Calculated properties

Task: estimate the r2SCAN result for Ti4CoGa3 in No. 123.
Answer: titanium 3d density of states at the Fermi energy per eV per titanium atom 0.99, cobalt 3d density of states at the Fermi energy per eV per cobalt atom 0.35, gallium 4s density of states at the Fermi energy per eV per gallium atom 0.009 and gallium 4p density of states at the Fermi energy per eV per gallium atom 0.13

Task: estimate the r2SCAN+rVV10 result for Ba3Cd2Sb4 in No. 12.
Answer: barium 5d density of states at the Fermi energy per eV per barium atom 0.097, cadmium 4d density of states at the Fermi energy per eV per cadmium atom 0.003, antimony 5s density of states at the Fermi energy per eV per antimony atom 0.009 and antimony 5p density of states at the Fermi energy per eV per antimony atom 0.15